Calculated properties

[AM05] MnTiSb2 (P-3m1, No. 164), constrained to the MnHfSb2 lattice: N(E) within ~0.2 eV of EF = 0.648 states/eV per atom, average Fermi velocity = 3.752 10⁵ m/s, spin polarization ratio near the Fermi energy = -0.95 %, largest atomic spin magnetic moment = 3.692 μ_B
[LDA (VWN)] TiNiCuAl (F-43m, No. 216), pressure: 8 GPa: N(E) within ~0.2 eV of EF = 0.493 states/eV per atom, average Fermi velocity = 3.201 10⁵ m/s
[MS-PBEl] CuPtO3 (R-3, No. 148): N(E) within ~0.2 eV of EF = 0.803 states/eV per atom
[TM] Fe2Si (P-3m1), -0.5% biaxial strain in the (0001) plane: N(E) within ~0.2 eV of EF = 0.444 states/eV per atom, spin polarization ratio near the Fermi energy = 84.71 %, largest atomic spin magnetic moment = 2.573 μ_B, ΔE vs. the undeformed cell = 1.014 meV atom⁻¹, average of the two in-plane principal stresses (tension taken as positive) = -2.984 GPa
[mTASK] SrCd5Bi4 (P-3m1): N(E) within ~0.2 eV of EF = 0.193 states/eV per atom
[DFT (PBEsol)] Ru2Ni (P-3m1, No. 164), +2.4% isotropic strain within the (0001) plane: N(E) within ~0.2 eV of EF = 1.450 states/eV per atom, average Fermi velocity = 3.487 10⁵ m/s, unscreened plasma energy averaged over polarisation directions = 7.148 eV, in-plane Drude plasma frequency = 7.763 eV, free-carrier plasma energy in the c direction = 5.723 eV, direction-averaged ρλ = 4.461 10⁻¹⁶ Ω m²
[DFT (PBEsol)] AuGa2 (C2/c, No. 15), constrained to the AuSn2 lattice: N(E) within ~0.2 eV of EF = 0.425 states/eV per atom, unscreened plasma energy averaged over polarisation directions = 6.362 eV, direction-averaged ρλ = 12.58 10⁻¹⁶ Ω m²
[hybrid DFT (HSE06)] Cr3Fe (Pm-3n, No. 223) (remark: doubtful): N(E) within ~0.2 eV of EF = 1.068 states/eV per atom, arithmetic mean of the Voigt and Reuss shear moduli = 125.7 GPa, Young's modulus E in the Hill approximation = 330.4 GPa, stiffness matrix element C11 = 540.1 GPa, stiffness matrix element C12 = 173.8 GPa, stiffness matrix element C44 = 97.33 GPa
[DFT (r2SCAN)] CoV (Pm-3m, No. 221): N(E) within ~0.2 eV of EF = 0.503 states/eV per atom, average Fermi velocity = 3.117 10⁵ m/s, spin polarization ratio near the Fermi energy = 68.29 %, largest atomic spin magnetic moment = 1.551 μ_B
[DFT (PBEsol)] AuCd5Ga4 (R-3m, No. 166), constrained to the AuZn5Ga4 lattice: N(E) within ~0.2 eV of EF = 0.289 states/eV per atom
[hybrid DFT (HSE06)] RhCu4 (I4/mmm, No. 139): N(E) within ~0.2 eV of EF = 0.467 states/eV per atom
[r²SCAN+SOC] MgAuSb (F-43m): N(E) within ~0.2 eV of EF = 0.126 states/eV per atom
[DFT (r2SCAN)] RhPdCu6 (P4/mmm) (remark: doubtful): N(E) within ~0.2 eV of EF = 0.641 states/eV per atom
[DFT (PBEsol)] NiIr2Se4 (C2/m, No. 12), -2.4% axial strain in the [001] direction: N(E) within ~0.2 eV of EF = 0.681 states/eV per atom, ΔE vs. the undeformed cell = 3.053 meV atom⁻¹, uniaxial stress (tension positive) = -2.370 GPa
[DFT (LDA)] Zr2InN (R3m, No. 160): N(E) within ~0.2 eV of EF = 0.454 states/eV per atom, average Fermi velocity = 3.721 10⁵ m/s
[hybrid DFT (HSE06)] PuNiC2 (Amm2, No. 38), (010) surface plane, d_slab = 6.8 Å: N(E) within ~0.2 eV of EF = 0.199 states/eV per atom, spin polarization ratio near the Fermi energy = 10.86 %, largest atomic spin magnetic moment = 4.634 μ_B
[DFT (r2SCAN)] PdGa (P213), (001) surface, 12.2 Å film: N(E) within ~0.2 eV of EF = 0.268 states/eV per atom
[DFT (LDA)] Ge2S3Te (P3m1, No. 156), constrained to the Hf2S3Te lattice: N(E) within ~0.2 eV of EF = 0.360 states/eV per atom
[HSE03+SOC] MgYPt2, (110) slab, around 7 Å in thickness (remark: doubtful): N(E) within ~0.2 eV of EF = 0.281 states/eV per atom
[DFT (r2SCAN)] PdAuCu3 (C2/c): N(E) within ~0.2 eV of EF = 0.289 states/eV per atom
[DFT (LDA)] TaB (Cmcm, No. 63), [100], [010] shear strain component = +4.5%: N(E) within ~0.2 eV of EF = 0.212 states/eV per atom, average Fermi velocity = 6.513 10⁵ m/s
[HISS] Au2AgAl (P4/mmm, No. 123), (110) surface plane, d_slab = 6.6 Å (remark: doubtful): N(E) within ~0.2 eV of EF = 0.229 states/eV per atom
[hybrid DFT (HSE06)] Ti3MoRu3Co (P4mm, No. 99), +2% isotropic strain within the (100) plane: N(E) within ~0.2 eV of EF = 0.276 states/eV per atom, spin polarization ratio near the Fermi energy = 9.89 %, largest atomic spin magnetic moment = 2.008 μ_B
[DFT (PBEsol)] alpha-CTa2, pressure: 7.5 GPa: N(E) within ~0.2 eV of EF = 0.234 states/eV per atom, average Fermi velocity = 4.450 10⁵ m/s